| Crystal | Space group | System | Functional | Mean atomic volume [A^3/atom] |
|---|---|---|---|---|
| Mg3ZnO4 | No. 123 | -1.6% (001) biaxial strain | r2SCAN | 9 |
| SrCaH4 | No. 11 | - | r2SCAN | 13 |